Task: estimate the HSE06+D3(BJ) result for VTeS [#10] (FM).
Answer: net magnetization 0.33 μB per atom